r2SCAN with HSE06 band edges predicts that an Au2Bi/AlN(0001) stack (remark: this method failed its lab check) has an electron Schottky barrier of 2.23 eV and a hole Schottky barrier of 3.38 eV.
DFT (r2SCAN) gives MgAu3Al (Pmmm) a density of states at the Fermi energy of 0.27 per eV per atom.
DFT (r2SCAN) gives MoO6Te (R-3) (at 600 K) a Λ_median of heat-carrying phonons of 14 nm, a median group speed of heat-conducting phonon modes of 5.0 km/s and a median lifetime of heat-carrying phonons of 2.7 ps.
DFT (r2SCAN) predicts that O9Ru2ScSr3 (P-3m1) has a scandium 3d occupation number per atom of 1.3, a mean energy of the filled scandium 3d states measured from the Fermi level of -4.31 eV, a ruthenium 4d occupation number per atom of 5.7, a mean energy of the filled ruthenium 4d states measured from the Fermi level of -4.56 eV, an oxygen 2p occupation number per atom of 5.0 and a mean energy of the filled oxygen 2p states measured from the Fermi level of -3.86 eV.
DFT (PBEsol) predicts that LiNaSe (F-43m) has an E_form of -1.1 eV atom⁻¹.
r2SCAN+rVV10 with HSE06 band edges predicts that the CdP2(100)/trigonal La2O3(01-11) heterojunction has a valence band offset (CdP2 relative to La2O3) of 2.16 eV and a conduction band offset (CdP2 relative to La2O3) of -1.00 eV.
DFT (r2SCAN) predicts that a NbPd3/Cd2SeTe(001) stack has an interface energy of 0.59 J/m2.
DFT (r2SCAN) predicts that La5Sn5Zn2 (C2/m) has a shortest Zn–Sn bond length of 2.67 angstrom, a d_NN(Sn–Sn) of 3.09 angstrom, a shortest La–Sn bond length of 3.28 angstrom and a shortest La–Zn bond length of 3.29 angstrom.
G0W0+BSE predicts that Ca3O7Sn2 (I4/mmm) (on the lattice of Ca3V2O7) has an E_b^exc of the direct-exciton ground state of 0.752 eV, an E_opt (first bright exciton) of 6.635 eV and a real part of the complex refractive index at 589 nm with excitonic effects of 1.851.
DFT (r2SCAN) gives epsilon-VO(PO4) (Cc) (remark: signs depend on the cell's orientation) a d31 coefficient of 1.4 pC/N, a d32 coefficient of -1.2 pC/N, a d33 coefficient of 14.3 pC/N and a d35 coefficient of 16.4 pC/N.
r2SCAN+rVV10 predicts that AsBa12Pt5 (C2/m) has a shear modulus G of 6.0 GPa, a Young's modulus E of 15.9 GPa, a Poisson's coefficient ν of 0.33, a theoretical density of 5.43 g/cc, a bulk modulus (K) of 15.1 GPa and a universal anisotropic index of 2.6.
DFT (r2SCAN) predicts that CoNiAl5 (R3m) has a density of states within about 0.2 eV of the Fermi energy of 0.373 states/eV per atom, a spin polarisation of the electronic states near the Fermi level of -9.38 % and a largest on-site spin moment of 0.992 μ_B.